When In4Sb3As (P-43m) (at 600 K) is calculated with r²SCAN+rVV10, the phononic part of the thermal conductivity is 4.6 W m-1 K-1, the isotopically pure lattice thermal conductivity is 4.6 W m-1 K-1, the lattice thermal conductivity at a grain size of 100 nm is 2.4 W m-1 K-1, the thermal diffusivity due to phonons is 3.7 mm²/s, the isochoric heat capacity per unit volume is 1.24 MJ/(m³ K) and the heat-capacity-weighted relative anharmonic linewidth (% of phonon frequency) is 2.9.
We ran r²SCAN on monoclinic SmPO4 (at T = 600 K) and found that its a-axis lattice thermal conductivity is 2.3 W m-1 K-1, its lattice thermal conductivity along the b axis is 1.9 W m-1 K-1 and its κL,c is 2.1 W m-1 K-1.
We ran r²SCAN+rVV10 on CaY2Te2Se2 (P2/m) (at T = 300 K) and found that its phononic part of the thermal conductivity is 4.3 W m-1 K-1, its isotopically pure lattice thermal conductivity is 4.4 W m-1 K-1, its lattice thermal conductivity at a grain size of 100 nm is 3.0 W m-1 K-1, its thermal diffusivity due to phonons is 3.3 mm²/s, its isochoric heat capacity per unit volume is 1.28 MJ/(m³ K) and its heat-capacity-weighted relative anharmonic linewidth (% of phonon frequency) is 1.1.
We ran r²SCAN on ZnBeSe2 (Pmn21) (at T = 600 K) and found that its phononic part of the thermal conductivity is 7.9 W m-1 K-1, its isotopically pure lattice thermal conductivity is 8.2 W m-1 K-1, its lattice thermal conductivity at a grain size of 100 nm is 4.7 W m-1 K-1, its thermal diffusivity due to phonons is 3.9 mm²/s, its isochoric heat capacity per unit volume is 2.02 MJ/(m³ K) and its heat-capacity-weighted relative anharmonic linewidth (% of phonon frequency) is 1.8.
We ran r²SCAN on Na2SrMg(PO4)2 (C2/c) (at T = 300 K) and found that its a-axis lattice thermal conductivity is 2.0 W m-1 K-1, its lattice thermal conductivity along the b axis is 2.1 W m-1 K-1 and its κL,c is 1.6 W m-1 K-1.
When Sr3LaRhO6 (R-3c) (at 600 K) is calculated with r²SCAN, the phononic part of the thermal conductivity is 2.0 W m-1 K-1, the isotopically pure lattice thermal conductivity is 2.0 W m-1 K-1, the lattice thermal conductivity at a grain size of 100 nm is 1.8 W m-1 K-1, the thermal diffusivity due to phonons is 0.75 mm²/s, the isochoric heat capacity per unit volume is 2.67 MJ/(m³ K) and the heat-capacity-weighted relative anharmonic linewidth (% of phonon frequency) is 4.9.
We ran r²SCAN on wurtzite-stannite Cu2CdSiS4 (at T = 600 K) and found that its phononic part of the thermal conductivity is 1.8 W m-1 K-1, its isotopically pure lattice thermal conductivity is 1.8 W m-1 K-1, its lattice thermal conductivity at a grain size of 100 nm is 1.1 W m-1 K-1, its thermal diffusivity due to phonons is 0.86 mm²/s, its isochoric heat capacity per unit volume is 2.10 MJ/(m³ K) and its heat-capacity-weighted relative anharmonic linewidth (% of phonon frequency) is 6.8.
We ran r²SCAN on Ba3Ge6O12N2 (P-3) (at T = 300 K) and found that its phononic part of the thermal conductivity is 1.8 W m-1 K-1, its isotopically pure lattice thermal conductivity is 1.8 W m-1 K-1, its lattice thermal conductivity at a grain size of 100 nm is 1.5 W m-1 K-1, its thermal diffusivity due to phonons is 0.86 mm²/s, its isochoric heat capacity per unit volume is 2.05 MJ/(m³ K) and its heat-capacity-weighted relative anharmonic linewidth (% of phonon frequency) is 2.6.
We ran r²SCAN+U on GdMnO3 (Pnma) (at 300 K) and found that its phononic part of the thermal conductivity is 5.8 W m-1 K-1, its isotopically pure lattice thermal conductivity is 5.8 W m-1 K-1, its lattice thermal conductivity at a grain size of 100 nm is 4.0 W m-1 K-1, its thermal diffusivity due to phonons is 2.0 mm²/s, its isochoric heat capacity per unit volume is 2.84 MJ/(m³ K) and its heat-capacity-weighted relative anharmonic linewidth (% of phonon frequency) is 1.9.
When WCl3 (P1) (at T = 300 K) is calculated with r²SCAN+U+rVV10, the a-axis lattice thermal conductivity is 1.0 W m-1 K-1, the lattice thermal conductivity along the b axis is 0.88 W m-1 K-1 and the κL,c is 0.90 W m-1 K-1.
We ran r²SCAN on Ca3CuIrO6 (C2/c) (at 600 K) and found that its a-axis lattice thermal conductivity is 2.1 W m-1 K-1, its lattice thermal conductivity along the b axis is 1.3 W m-1 K-1 and its κL,c is 2.0 W m-1 K-1.
When Ba3Zr2VO9 (C2/m) (at T = 300 K) is calculated with r²SCAN+U, the a-axis lattice thermal conductivity is 5.3 W m-1 K-1, the lattice thermal conductivity along the b axis is 4.7 W m-1 K-1 and the κL,c is 5.0 W m-1 K-1.
We ran r²SCAN+U on Ca2MnGeO6 (P21/c) (at 600 K) and found that its a-axis lattice thermal conductivity is 4.0 W m-1 K-1, its lattice thermal conductivity along the b axis is 4.0 W m-1 K-1 and its κL,c is 4.2 W m-1 K-1.
When CuTa2O6 (P-1) (at T = 600 K) is calculated with r²SCAN, the a-axis lattice thermal conductivity is 5.8 W m-1 K-1, the lattice thermal conductivity along the b axis is 5.3 W m-1 K-1 and the κL,c is 4.7 W m-1 K-1.
When HfVBr6 (P-31m) (at T = 600 K) is calculated with r²SCAN+U+rVV10, the a-axis lattice thermal conductivity is 0.29 W m-1 K-1, the lattice thermal conductivity along the b axis is 0.29 W m-1 K-1 and the κL,c is 2.8 W m-1 K-1.
When Cs3Ga2F9 (P63/mmc) (at T = 300 K) is calculated with r²SCAN, the a-axis lattice thermal conductivity is 0.85 W m-1 K-1, the lattice thermal conductivity along the b axis is 0.85 W m-1 K-1 and the κL,c is 1.0 W m-1 K-1.
We ran r²SCAN+U on ZnMnCr2O6 (R3) (at T = 600 K) and found that its phononic part of the thermal conductivity is 5.9 W m-1 K-1, its isotopically pure lattice thermal conductivity is 5.9 W m-1 K-1, its lattice thermal conductivity at a grain size of 100 nm is 4.1 W m-1 K-1, its thermal diffusivity due to phonons is 1.5 mm²/s, its isochoric heat capacity per unit volume is 3.89 MJ/(m³ K) and its heat-capacity-weighted relative anharmonic linewidth (% of phonon frequency) is 2.1.
We ran r²SCAN on CsNa3Li12Ge4O16 (I4/m) (at T = 300 K) and found that its a-axis lattice thermal conductivity is 1.2 W m-1 K-1, its lattice thermal conductivity along the b axis is 1.2 W m-1 K-1 and its κL,c is 1.6 W m-1 K-1.
We ran r²SCAN on SrHfGe2O7 (C2) (at T = 300 K) and found that its a-axis lattice thermal conductivity is 3.4 W m-1 K-1, its lattice thermal conductivity along the b axis is 2.3 W m-1 K-1 and its κL,c is 4.2 W m-1 K-1.
When Mg3HgS4 (Pmn21) (at T = 300 K) is calculated with r²SCAN, the a-axis lattice thermal conductivity is 4.2 W m-1 K-1, the lattice thermal conductivity along the b axis is 3.4 W m-1 K-1 and the κL,c is 4.6 W m-1 K-1.
When AgCuCr4Se8 (F-43m) (at T = 600 K) is calculated with r²SCAN (remark: metallic, and in good metals electrons carry most of the heat; the lattice part leaves out scattering by electrons, so may be too high), the phononic part of the thermal conductivity is 2.6 W m-1 K-1, the isotopically pure lattice thermal conductivity is 2.6 W m-1 K-1, the lattice thermal conductivity at a grain size of 100 nm is 1.8 W m-1 K-1, the thermal diffusivity due to phonons is 1.3 mm²/s, the isochoric heat capacity per unit volume is 1.96 MJ/(m³ K) and the heat-capacity-weighted relative anharmonic linewidth (% of phonon frequency) is 2.1.
We ran r²SCAN on PbSb2O6-type CaSb2O6 (P-31m) (at 300 K) and found that its a-axis lattice thermal conductivity is 17 W m-1 K-1, its lattice thermal conductivity along the b axis is 17 W m-1 K-1 and its κL,c is 6.1 W m-1 K-1.
When BaZr3O4F6 (Fm-3m) (at T = 300 K) is calculated with r²SCAN, the phononic part of the thermal conductivity is 4.0 W m-1 K-1, the isotopically pure lattice thermal conductivity is 4.1 W m-1 K-1, the lattice thermal conductivity at a grain size of 100 nm is 3.0 W m-1 K-1, the thermal diffusivity due to phonons is 1.4 mm²/s, the isochoric heat capacity per unit volume is 2.79 MJ/(m³ K) and the heat-capacity-weighted relative anharmonic linewidth (% of phonon frequency) is 1.7.
We ran r²SCAN on Y2RuO6 (P21/c) (at 600 K) and found that its phononic part of the thermal conductivity is 1.8 W m-1 K-1, its isotopically pure lattice thermal conductivity is 1.8 W m-1 K-1, its lattice thermal conductivity at a grain size of 100 nm is 1.5 W m-1 K-1, its thermal diffusivity due to phonons is 0.60 mm²/s, its isochoric heat capacity per unit volume is 3.02 MJ/(m³ K) and its heat-capacity-weighted relative anharmonic linewidth (% of phonon frequency) is 6.8.